Ba-Mg-In compound Ba2Mg12In5 in R-3m, rhombohedral by r2SCAN meta-GGA → absorption of a small sphere in water (400 to 700 nm) 12 μm²/μm³, absorption of a small sphere in water (700 to 1350 nm) 2.9 μm²/μm³